Computed values

[r2SCAN with HSE06 band edges] LaRu2 on GaN(000-1) (remark: this method failed its lab check): electron barrier = 1.89 eV, hole barrier = 1.27 eV
[DFT (r2SCAN)] Zn19Hf20N40 (Cm), (010) surface: surface energy = 1.7 J/m²
[DFT (r2SCAN)] AuTi2Zr (Ama2): calculated band gap = 0.0 eV
[PBE0] ZrY2MgN4 (I-42m): calculated smallest direct gap = 4.046 eV, shear modulus (Hill average) = 40.55 GPa, Young's modulus (Hill average) = 109.4 GPa, elastic constant C11 = 151.4 GPa, elastic constant C12 = 102.7 GPa, elastic constant C13 = 108.7 GPa
[r2SCAN+U] NpRb2Br4Cl2 (C2/m): energy above hull = 6 meV/atom, density = 4.22 g/cm³
[hybrid DFT (HSE06)] Si5O25P6 (R-3), arsenic substitutional on silicon, site 6c at 0 0 0.18: transition level above valence band (+1/-1) = 3.86 eV, transition level below conduction band (+1/-1) = 3.99 eV
[r2SCAN+U] LuTiO3 (Pnma), at 600 K: lattice thermal conductivity = 2.5 W/(m K), isotopically pure lattice thermal conductivity = 2.5 W/(m K), lattice thermal conductivity in 100 nm grains = 2.1 W/(m K), lattice thermal diffusivity = 0.72 mm²/s, isochoric heat capacity = 3.44 MJ/(m³ K), heat capacity weighted anharmonic linewidth percent of frequency = 5.5
[DFT (r2SCAN)] IrCoTi2Sb2 (Pm): energy above hull = 19 meV/atom, cohesive energy = 5.16 eV/atom, density = 9.06 g/cm³, formation energy with spin-orbit coupling = -0.771 eV/atom
[r2SCAN with HSE06's shift] amorphous Sn62Zn24Hf14 oxide (remark: a learned potential made the glass): refractive index at 633 nm = 2.064
[r2SCAN+rVV10] Na2IrO6H6 (P-1) (remark: has imaginary modes; without LO-TO splitting): top optical phonon = 3730 cm⁻¹
[DFT (r2SCAN)] bixbyite In2O3 (Ia-3), magnesium substitutional on indium adjacent to a tin substitutional on indium: binding energy (positive if they attract) (Mg_In(0) + Sn_In(+1) → Mg_In–Sn_In(+1)) = 0.15 eV, binding energy (positive if they attract) (Mg_In(-1) + Sn_In(+1) → Mg_In–Sn_In(0)) = 0.40 eV
[hybrid DFT (HSE06)] C20H12FeN8Pd(-111) slab (P-1), terminated by H over H (out of CH), a half layer of N, a half layer of C, C, a half layer of N, C (out of CH), CH2 and C, from the bulk band edges: surface electron affinity = 2.9 eV